Calculated properties

Calculations on the Mössbauer signal from 237Np nuclei in monoclinic NpUNa2O6 (P2_1/c, no. 14) with r2SCAN yield a Np isomer shift δ (vs. NpAl2) of -37 mm/s.

Calculations on Ag substituting for Al (6-fold site) in Ca2Al2O5 (Ima2) (25% Ag) with HSE06 yield a calculated largest energy gap near the Fermi level of 2.373 eV and a calculated HOMO-LUMO gap of 2.162 eV.

With r2SCAN and HSE06, we obtain for Ba3YPtRuO9 (C2/m) a static k value of 21.7.

Calculations on BiGeTe3 (P-31m) (at 300 K) with r2SCAN+rVV10 yield a frequency at which the normalised accumulated lattice thermal conductivity for 100 nm crystallites reaches 50% of 31 cm⁻¹ and a frequency at which the normalised accumulated lattice thermal conductivity for 100 nm crystallites reaches 90% of 76 cm⁻¹.

Calculations on Ba4Zn3Ga5 (P-6m2) with r2SCAN yield a density of 5.28 g/cm3, an energy relative to competing phases of 30 meV atom⁻¹, a cohesive energy E_c of 2.66 eV atom⁻¹ and a DOS at E_F of 0.53 per eV per atom.

With r2SCAN, we obtain for rhombohedral InZnAu4Sc2 (R-3m, no. 166) (remark: metallic, and in good metals electrons carry most of the heat) a Pugh ratio (K/G) of 4.72, a longitudinal wave velocity of 3.54 km s⁻¹, a transverse sound velocity of 1.44 km s⁻¹, a Debye velocity of 1.63 km s⁻¹, a Θ_D of 184 K and a minimum lattice thermal conductivity κ_min of 0.51 W/m·K.

Calculations on tetragonal RhBaGe3 (I4mm, no. 107) with r2SCAN yield a 400–700 nm absorption cross section per volume of a sphere in water in the small-particle limit of 18 μm²/μm³ and a 700–1350 nm absorption cross section per volume of a sphere in water in the small-particle limit of 4.7 μm²/μm³.

Calculations on Ga4P3Bi (I-42m) with HSE06 yield a density of 5.310 g/cm3, an average nearest-neighbor distance ⟨d_NN⟩ of 2.412 Å, a cell parameter a of 5.670 Å, a unit-cell edge length c of 11.30 Å and an average distance from the Bi site to its 4 nearest neighbors of 2.647 Å.

With HSE06, we obtain for the H_i defect in layered perovskite Ti2La2O7 (P2_1, no. 4) a free-to-bound emission linewidth at 300 K (hole capture in charge state 0) of 0.70 eV.

Calculations on hexagonal InZnCe (P6_3/mmc, no. 194) with r2SCAN yield a maximum sphere-projected spin moment of 1.13 μ_B.

Calculations on triclinic Zr2ON2 (P1, no. 1) with r2SCAN yield a shear modulus μ of 99.4 GPa, a modulus of elasticity of 258 GPa, a Poisson's ratio ν of 0.30, a density of 5.76 g/cm3, an incompressibility K of 212 GPa and a universal anisotropy factor A_U of 0.03.

Calculations on monoclinic Rh4Ni3Fe2 (C2/m, no. 12) with r2SCAN yield a net magnetic moment μ of 1.32 Bohr magnetons per atom.